First-principles data

[r²SCAN+rVV10] AlNb4Se4Te4 [No. 216]: mean Bader basin volume (Al) = 8.0 Å³, mean Bader basin volume (Nb) = 15.0 Å³, mean Bader basin volume (Te) = 36.1 Å³, mean Bader basin volume (Se) = 29.6 Å³
[r²SCAN+SOC] Co3Ni3Si2 [No. 160]: spin magnetisation = 0.76 T
[r2SCAN] Gd2SnS5 [Pbam], 119Sn Mössbauer spectrum: isomer shift against CaSnO3 or SnO2 (Sn) = 1.22 mm/s, quadrupole splitting (Sn) = -0.25 mm/s, field gradient Vzz (Sn) = 2.82 ×10²¹ V/m², field gradient's asymmetry (Sn) = 0.74
[r²SCAN+rVV10] hexagonal TaS2(0001)/β-W(110), fit 2: work of separation = 2.48 J/m², shortest distance across = 2.32 Å, contact potential = 1.33 eV
[r2SCAN] Fe6Sc12Sn [No. 204]: magnetisation = 0.24 T, spin polarisation at Fermi level = -17 %
[r²SCAN+SOC] O6SrV2 [No. 21], n-type carriers: Seebeck coefficient at 900 K (doping 1e+18 per cm³) = -789 μV/K, Seebeck coefficient at 900 K (doping 1e+19 per cm³) = -590 μV/K, Seebeck coefficient at 900 K (doping 1e+20 per cm³) = -392 μV/K, Seebeck coefficient at 900 K (doping 1e+21 per cm³) = -191 μV/K
[r2SCAN] B2NbV [No. 38]: elastic constant (C11) = 591 GPa, elastic constant (C12) = 149 GPa, elastic constant (C13) = 111 GPa, elastic constant (C22) = 497 GPa, elastic constant (C23) = 153 GPa, elastic constant (C33) = 562 GPa
[r²SCAN+rVV10] CuAuAl2Te4 [I-4]: energy above hull = 24 meV/atom, cohesive energy = 3.53 eV/atom, density = 6.06 g/cm³, formation energy with spin-orbit coupling = -0.337 eV/atom
[r2SCAN] C3Ru2Sc2 [No. 12]: electrons per atom (filled shells, Sc 3d) = 1.8, band centre from the Fermi level (filled shells, Sc 3d) = -3.01 eV, electrons per atom (filled shells, Ru 4d) = 6.8, band centre from the Fermi level (filled shells, Ru 4d) = -3.78 eV, electrons per atom (filled shells, C 2p) = 3.2, band centre from the Fermi level (filled shells, C 2p) = -4.38 eV
[r²SCAN+rVV10] BrIP2Sr4 [No. 166]: gap slope with pressure = -87.4 meV/GPa, computed gap slope with log volume = 2.93 eV, computed least direct gap slope with log volume = 2.82 eV, hydrostatic bulk modulus = 33.6 GPa
[r2SCAN] CuSiY [No. 129]: density of states within about 0.2 eV of the Fermi level = 0.332 states/eV per atom, Drude plasma energy (mean over directions) = 3.020 eV, Drude plasma energy (in the basal plane) = 3.403 eV, Drude plasma energy (along c) = 2.048 eV, resistivity times mean free path, ρλ (mean over directions) = 25.72 10⁻¹⁶ Ω m², resistivity times mean free path, ρλ (in the basal plane) = 22.17 10⁻¹⁶ Ω m²
[r2SCAN] GaPd2Sr2Zn [No. 72]: reflectance (450 nm) = 49 %, reflectance (550 nm) = 62 %, reflectance (633 nm) = 66 %, reflectance (650 nm) = 67 %
[r2SCAN] BiHfNbO6 [No. 102]: distance to the next valence band = 0.13 eV
[r2SCAN] Ba2HfO4 [No. 139]: density = 7.34 g/cm³, energy above competing phases = -10 meV/atom, cohesive energy = 6.54 eV/atom
[r²SCAN+U] HfMnO8Sb2 [No. 65]: electrons per atom (filled shells, Sb 5p) = 1.1, band centre from the valence band top (filled shells, Sb 5p) = -6.36 eV, electrons per atom (filled shells, O 2p) = 5.0, band centre from the valence band top (filled shells, O 2p) = -4.12 eV
[HSE06] (010)-oriented wurtz-kesterite Li2Se4SnZn surface, terminated by LiZnSe2 over LiSnSe2, from the bulk band edges: surface ionization energy = 6.52 eV